compound, symmetry, system, method, remark, result
CsCuFe2I8, No. 12, -, r²SCAN+U+rVV10, -, I 5p orbital occupancy per atom 5.4; VBM-referenced center of mass of the occupied I 5p partial DOS -2.13 eV
"film of NiSi2 on Si (111), with interfacial Se", -, -, r2SCAN, -, specific interface energy γi 0.51 J/m²
RaLa2PdO5, No. 127, -, r2SCAN, -, mean atomic volume 15.9 Å³/atom
Hg2ZnTe3, No. 9, -, r²SCAN+rVV10, -, mean atomic volume 32.3 Å³/atom
AmZr2F11, No. 72, -, r2SCAN, -, μ0M 0.33 T
Zn(NO3)2·2H2O, No. 14, -, r²SCAN+rVV10, without LO-TO splitting, maximum zone-center phonon frequency (no LO-TO splitting) 3625 cm^-1
Ca2Pd3Ge, R-3m, -, r2SCAN, -, ΔHf -0.81 eV/atom
CaPtZn11, C2/m, -, r2SCAN, "metallic, and in good metals electrons carry most of the heat", "B/G 2.53; speed of longitudinal sound waves 4.23 km s⁻¹; sound velocity vT (shear mode) 2.15 km s⁻¹; Debye sound velocity vD 2.41 km s⁻¹; Debye temperature 288 K; κL,min 0.76 W/(m K)"
zinc telluride, -, Ta in an interstitial position, DD-RSH-CAM, -, photoluminescence linewidth at 300 K for recombination of a valence-band hole with the defect in charge state +1 0.28 eV
Ti2Fe2RuIrAl2, No. 115, -, r2SCAN, -, electric field gradient Vzz at Ru 2.96 ×10²¹ V/m²
GaAl2Sb3, No. 9, positive charge carriers (holes), r²SCAN + SOC, "The undoped crystal's own electrons and holes change the coefficient by 10 μV/K or more up to 10¹⁸ per cm³ at 900 K, and the second set's often at heavier doping and lower temperature too. Those values hang on the gap, and on giving electrons and holes the same relaxation time. r2SCAN usually makes a gap too narrow. HSE06 gives these bands a gap of 1.35 eV", "S (900 K, doping 1e+18 cm⁻³) 553 μV K⁻¹; S (900 K, doping 1e+19 cm⁻³) 385 μV K⁻¹; S (900 K, doping 1e+20 cm⁻³) 203 μV K⁻¹; S (900 K, doping 1e+21 cm⁻³) 80 μV K⁻¹"
BaPdSe2, No. 63, -, r²SCAN+rVV10, -, Se a-axis RMS displacement at 298 K 0.102 angstrom; rms displacement of Se along the b axis at 298 K 0.114 angstrom; square root of the c-axis mean-square displacement (MSD) of Se at 298 K 0.120 angstrom
SrCu2Zn4, No. 139, -, r2SCAN, -, N(EF) 0.30 per eV per atom
CsKNpS3, C2/c, -, HSE06, -, calculated energy band gap 2.20 eV
La3NiIn5, No. 189, -, r2SCAN, -, mean Bader charge on lanthanum atoms 1.34 e; mean Bader charge on nickel atoms -0.80 e; mean Bader charge on indium atoms -0.64 e
CuCd2GaSe4, No. 121, -, a search for surface states (r²SCAN), may differ on a face or cut of like energy, calculated extent of unoccupied surface states into the band gap 0.00 eV; calculated in-gap extent of occupied surface states above the bulk VBM 0.00 eV; calculated total in-gap energy width of surface states 0.00 eV
lutetium oxide bromide, -, "2D sheet, 2L, parallel orientation, Br eclipsing Br", HSE06+D3, -, IP 7.98 eV
CoRh6Pt, No. 123, -, r2SCAN, -, N(EF) 1.06 per eV per atom
Cd5Be3S7Te, No. 8, -, MACE-MPA-0 (machine-learned potential), -, mean atomic volume 22.1 Å³/atom
copper vanadium selenide, No. 215, Tb incorporated on the Cu sublattice, r²SCAN with HSE06 band edges, -, number of unpaired spins in the +2 charge state (4f electrons not counted) 0.00; number of unpaired spins in the +1 charge state (4f electrons not counted) 1; number of unpaired spins in the 0 charge state (4f electrons not counted) 2; number of unpaired spins in the -1 charge state (4f electrons not counted) 3
SmBi2O4Br, P4/mmm, -, r2SCAN, -, "position of the strongest infrared absorption band 267 cm^-1; integrated molar absorption coefficient of the strongest IR band 4834 km/mol; total IR intensity 7220 km/mol; ωLO,max 524 cm^-1"
Ba4Zr4Al14Te, No. 10, -, PBEsol, -, crystal density 3.85 g/cm^3; ΔE vs. competing phases 125 meV/atom; DOS at EF 0.48 per eV per atom
YScGe2, Pm, -, r2SCAN, -, average DOS within approximately ±0.4 eV of the Fermi level 0.485 states/eV per atom; max. Γ phonon freq. (computed cell) 235.5 cm^-1; mixing enthalpy with respect to Cmcm ScGe and Cmcm YGe 30.72 meV/atom
CaNi2Ge, No. 194, -, r2SCAN, -, N(EF) 0.54 per eV per atom